Simulation summary

Mn2RhPb in I-4m2, double counting: fixed, bands: pbesol, kelvin: 600 by PBEsol+DMFT at 600 K with a fixed double counting => DMFT magnetic-ion character of the band-edge states (lesser of the two edge values, 0 if there is no gap or a broad band defines it) 0.00 %, DMFT average long-lived local moment per Mn atom 3.47 Bohr magnetons
Zr5NiSb3 in P6_3/mcm, No. 193 by PBEsol+DMFT at 600 K with a fixed double counting => DMFT magnetic-ion character of the band-edge states (lesser of the two edge values, 0 if there is no gap or a broad band defines it) 0.00 %
SrMn2F6 in P-31m, No. 162 by PBEsol+DMFT at 600 K => DMFT magnetic-ion character of the band-edge states (lesser of the two edge values, 0 if there is no gap or a broad band defines it) 0.00 %
Sr3Tc4O12 in Im-3m, No. 229, double counting: following, bands: r2scan, kelvin: 600 by r2SCAN+DMFT at 600 K => DMFT magnetic-ion character of the band-edge states (lesser of the two edge values, 0 if there is no gap or a broad band defines it) 0.00 %